* LaCu2As2 [P4/nmm]: DFT (r2SCAN) abs. cross section per particle volume (small sphere in water, 400–700 nm) 13 μm²/μm³, abs. cross section per particle volume (small sphere in water, 700–1350 nm) 6.3 μm²/μm³
* cubic Ta(100) on a trigonal La2O3(0001) substrate: r²SCAN+rVV10 shortest interfacial contact distance 2.04 Å, dipole potential step across the interface 1.71 eV
* SrAgSi2 [Cmcm]: DFT (r2SCAN) Ag 4d electron count per atom (filled states) 9.8, silver 4d band centre (filled states only, Fermi level at zero) -5.30 eV, Si 3p electron count per atom (filled states) 3.4, silicon 3p band centre (filled states only, Fermi level at zero) -3.05 eV
* Hf5ZnIn4 [P4/mmm]: DFT (r2SCAN) shear modulus 56.5 GPa, E 145 GPa, lateral contraction ratio ν 0.28, theoretical density 11.4 g/cm3, bulk modulus (K) 109 GPa, Ranganathan–Ostoja-Starzewski anisotropy index 0.53
* scandium bismuthide (ScBi) [P63/mmc]: r²SCAN+rVV10 Bader volume averaged over Sc sites 12.8 Å³, Bader volume averaged over Bi sites 41.8 Å³
* PdNi [Pm-3m]: hybrid DFT (HSE06) theoretical band gap 0.0 eV
* corundum (aluminum oxide), carbon-copper pair (C_O–Cu_i): hybrid DFT (HSE06) (remark: the host may rearrange around C_O–Cu_i(-3); the host may rearrange around Cu_i(-1); a level of C_O–Cu_i may be missing) pairing energy (n-type limit, E_F = E_c, > 0 is attractive) 0.89 eV
* calcium manganese pyrophosphate (CaMnP2O7) [P-1], at 600 K: r²SCAN+U frequency ω at which the normalized cumulative κ_L reaches 50% 74 cm-1, frequency ω at which the normalized cumulative κ_L reaches 90% 549 cm-1
* rambergite (manganese(II) sulfide), at 0.5 GPa: PBEsol+SOC (remark: not the ground state) magnetic moment per atom 2.4 μB per atom
* Ga2SnTe [I-42d]: DFT (r2SCAN) clamped-ion permittivity ε_∞ computed with the r2SCAN functional 16.76
* NaHg2TcO4 [I-4m2]: r²SCAN + spin-orbit coupling spin-splitting energy ΔE (VB) 0.00 meV, conduction-band spin splitting Δ_c 6 meV
* CuAg7 [P4/mmm]: r²SCAN+rVV10 volume 16 Å³ per atom